Simulation summary

According to DFT (r2SCAN), Cu2ZnO2 in P3121 has a magnetic moment of 0.00 μB per formula unit.
At the DFT (r2SCAN) level, rhombohedral NaTaO2 in R3m shows a magnetic moment of 0.00 μB per formula unit.